r²SCAN run on LaRuPdGe2 (space group I-4m2) finished: resistivity times mean free path along worst axis = 23.3 ×10⁻¹⁶ Ω m²
r2SCAN+rVV10 run on tetragonal Pb2Cs3I7 (space group I4/mmm, #139) finished: mean Bader charge (Cs) = 0.86 e, mean Bader charge (Pb) = 0.99 e, mean Bader charge (I) = -0.65 e
HSE06 run on YScSb2 (space group P4/mmm) finished: theoretical band gap with spin-orbit coupling = 0.00 eV
r²SCAN run on tetragonal ordered CoGa0.2Al0.8 (space group P4/mmm, #123) finished: mean phonon frequency (Co) = 226 cm-1, mean phonon frequency (Ga) = 199 cm-1, mean phonon frequency (Al) = 331 cm-1